| Crystal | Symmetry | System | Functional | Remark | Result |
|---|---|---|---|---|---|
| BaAu<sub>2</sub>O<sub>4</sub> | I4<sub>1</sub>/a | point defect La<sub>Ba</sub> | r²SCAN with HSE06 band edges | further charges may be stable | N<sub>unpaired</sub> (q = +1) 0.00; N<sub>unpaired</sub> (q = 0) 1 |
| Sr2GaUO6 | P21/c | - | r²SCAN+U | - | Ga 4s orbital occupancy per atom 0.6; occupied Ga 4s band center relative to the valence band maximum -6.80 eV; Ga 4p orbital occupancy per atom 0.8; occupied Ga 4p band center relative to the valence band maximum -4.44 eV; U 6d orbital occupancy per atom 1.7; occupied U 6d band center relative to the valence band maximum -3.92 eV |
| Tm<sub>6</sub>SbO<sub>12</sub> | R-3 | - | HSE06 | 4f levels left out | calculated energy gap 0.00 eV |
| TlAgSbBr<sub>6</sub> | P-31c | - | r²SCAN+rVV10 | - | colour parameter L* 49; CIELAB red-green coordinate a* -2; CIELAB b* -5; chroma C* 6 |